Simulation summary

DFT-r2SCAN gives hexagonal Ta₂Fe₃Ga intermetallic (P6₃/mmc) (remark: other calculations of this phase find no net moment) a magnetic moment per formula unit of 5.20 μB. DFT-PBE gives orthorhombic TiTa₂AsN (Cmcm) a magnetic moment per formula unit of 0.00 μB. DFT-r2SCAN gives orthorhombic Cs₃Au₇ intermetallic (Cmmm) a magnetic moment per formula unit of 0.00 μB. r2SCAN+D4 predicts that monoclinic VO₂(OH) (Cc) has a magnetic moment per formula unit of 0.00 μB. r2SCAN+rVV10 gives tetragonal cesium barium calcium antimonide (Cs₂BaCaSb₂) (P4̄m2) a magnetic moment per formula unit of 0.00 μB. DFT-r2SCAN predicts that monoclinic ruthenium iridium telluride (Ru₃IrTe₈) (P2/m) has a magnetic moment per formula unit of 0.00 μB. DFT-HSE06 predicts that orthorhombic rubidium lanthanum copper oxide (RbLaCu₄O₈) (Pban) has a magnetic moment per formula unit of 0.00 μB. r2SCAN-L predicts that monoclinic molybdenum sulfide (Mo₂S₃) (P2₁/m) has a magnetic moment per formula unit of 0.16 μB. DFT-r2SCAN gives MnRuGa6 (Pmn21) a magnetic moment per formula unit of 0.00 μB. r2SCAN+rVV10 predicts that cubic copper tin sulfide (CuSn₂S₄) (Fd3̄m) has a magnetic moment per formula unit of 0.00 μB. DFT-r2SCAN predicts that NaVO2 (R-3m) (remark: not the ground state) has a magnetic moment per formula unit of 2.0 μB. r2SCAN+U predicts that tetragonal K₂CrHCl₄ (P4/mmm) has a magnetic moment per formula unit of 0.00 μB.